Computed values

## orthorhombic Al₂B₂Mn₅ [Cmce, orthorhombic]
r2SCAN results
Mn 3d partial density of states at the Fermi level per eV per Mn atom: 0.52
Al 3p partial density of states at the Fermi level per eV per Al atom: 0.15
B 2p partial density of states at the Fermi level per eV per B atom: 0.099

## Ba6Pt3Sb [P21/m]
r2SCAN results
Ba 5d partial density of states at the Fermi level per eV per Ba atom: 0.52
Pt 5d partial density of states at the Fermi level per eV per Pt atom: 0.045
Sb 5s partial density of states at the Fermi level per eV per Sb atom: 0.025
Sb 5p partial density of states at the Fermi level per eV per Sb atom: 0.19

## CaLaPt8B2 [P6/mmm]
r2SCAN results
Ca 3d partial density of states at the Fermi level per eV per Ca atom: 0.12
La 5d partial density of states at the Fermi level per eV per La atom: 0.23
La 4f partial density of states at the Fermi level per eV per La atom: 0.028
Pt 5d partial density of states at the Fermi level per eV per Pt atom: 0.32
B 2p partial density of states at the Fermi level per eV per B atom: 0.18

## monoclinic LaPt₂Sr [P2₁/m, monoclinic]
r2SCAN results
Sr 4d partial density of states at the Fermi level per eV per Sr atom: 0.43
La 5d partial density of states at the Fermi level per eV per La atom: 0.67
La 4f partial density of states at the Fermi level per eV per La atom: 0.056
Pt 5d partial density of states at the Fermi level per eV per Pt atom: 0.11

## tetragonal Co₄FeIr [P4/mmm, tetragonal]
r2SCAN results
Fe 3d partial density of states at the Fermi level per eV per Fe atom: 0.30
Co 3d partial density of states at the Fermi level per eV per Co atom: 0.67
Ir 5d partial density of states at the Fermi level per eV per Ir atom: 0.50

## tetragonal AgTi₂Zn₃ [P4/mmm, tetragonal]
r2SCAN results
Ti 3d partial density of states at the Fermi level per eV per Ti atom: 0.89
Ag 4d partial density of states at the Fermi level per eV per Ag atom: 0.034
Zn 3d partial density of states at the Fermi level per eV per Zn atom: 0.013

## orthorhombic AuCaMg₂ [Cmcm, orthorhombic]
r2SCAN results
Ca 3d partial density of states at the Fermi level per eV per Ca atom: 0.59
Au 5d partial density of states at the Fermi level per eV per Au atom: 0.039

## monoclinic As₃La₄Se [P2/c, monoclinic]
r2SCAN+rVV10 results
La 5d partial density of states at the Fermi level per eV per La atom: 0.41
La 4f partial density of states at the Fermi level per eV per La atom: 0.058
As 4s partial density of states at the Fermi level per eV per As atom: 0.001
As 4p partial density of states at the Fermi level per eV per As atom: 0.064
Se 4p partial density of states at the Fermi level per eV per Se atom: 0.042